Computed values

Task: estimate the HSE06 result for ordered Sn0.25Si0.75 (R3m, rhombohedral) (-0.8% isotropic strain within the (0001) plane).
Answer: computed electronic band gap 0.60 eV